Computed values

## Sr4InAu3N4 (I4mm)
r2SCAN meta-GGA results
conventional cell volume: 460.5 Å³
number of atoms in the cell: 24
volume per atom: 19.19 Å³

## CaCoGe2O6 (C2/c)
r²SCAN+U results
volume of the conventional unit cell: 478.8 Å³
number of formula units Z: 4

## VRu (Imma, no. 74)
r2SCAN meta-GGA results
cell volume: 106.8 Å³
number of formula units Z: 4

## stannic sulfide (I-42d, no. 122)
GGA-PBEsol results
volume of the unit cell (Z = 4): 330.4 Å³
volume per atom: 27.54 Å³

## cubic germanium(II) sulfide (Fm-3m, no. 225)
MS2 results
cell volume V: 156.0 Å³
number of atoms in the cell: 8

## Ag3TiF7 (R3m, no. 160)
GGA-PBEsol results
unit cell volume (hexagonal axes, Z = 3): 430.0 Å³

## Na2PO3 (C2/m, no. 12)
r2SCAN meta-GGA results
unit cell volume: 312.7 Å³
number of formula units Z: 4

## C15 LaOs2
r2SCAN meta-GGA results
conventional cell volume (24 atoms): 460.3 Å³

## Mg6As2O11 (P-1, no. 2)
GGA-PBE results
cell volume: 210.7 Å³
number of atoms in the cell: 19
volume per atom: 11.09 Å³

## FeIr7 (Fm-3m)
r2SCAN meta-GGA results
remark: not the ground state
volume of the conventional unit cell (32 atoms): 450.1 Å³

## LaHgS2 (Pmma)
r2SCAN meta-GGA results
cell volume V (Z = 2): 203.1 Å³

## La6LuGaO (F-43m, no. 216)
GGA-PBEsol results
unit-cell volume (36 atoms): 1020 Å³
volume per atom: 28.33 Å³

## Ru3RhAl4 (Im-3m)
r2SCAN meta-GGA results
unit-cell volume (Z = 2): 211.8 Å³

## SiO2 (P6422)
rigid-ion Morse (force field) results
unit cell volume: 124.6 Å³
number of atoms in the cell: 9
volume per atom: 13.85 Å³

## Y8V7MoO32 (I-4, no. 82)
B3LYP results
unit-cell volume: 1168 Å³
number of formula units Z: 2
volume per atom: 12.17 Å³

## Pb2TeS (R-3m, no. 166)
DFT-LDA results
volume of the unit cell (hexagonal axes): 346.1 Å³
number of formula units Z: 3
volume per atom: 28.84 Å³

## RbNa2AlH6 (R3m, no. 160)
r2SCAN meta-GGA results
unit cell volume (hexagonal axes, Z = 3): 386.1 Å³

## KMgSbCl6 (P312, no. 149)
GGA-PBEsol results
unit cell volume: 264.5 Å³
number of atoms in the cell: 9
volume per atom: 29.39 Å³

## C2H5F6N2As (P21/c, no. 14)
r²SCAN+D3(BJ) results
cell volume V: 647.8 Å³
number of formula units Z: 4

## silver tetrafluoroaurate (I4/mcm, no. 140)
HSE06 hybrid DFT results
cell volume: 379.9 Å³
number of formula units Z: 4
volume per atom: 15.83 Å³

## TaCu (Cmcm, no. 63)
optB88-vdW results
unit cell volume: 119.7 Å³
number of atoms in the cell: 8

## CsRb2OBr (P4/mmm, no. 123)
r²SCAN+rVV10 results
cell volume V: 168.9 Å³
number of atoms in the cell: 5

## NaCl-type strontium monotelluride
LAK results
conventional cell volume: 312.0 Å³
number of formula units Z: 4

## PbSiC2 (P3m1, no. 156)
GGA-PBE results
unit cell volume: 57.39 Å³
number of formula units Z: 1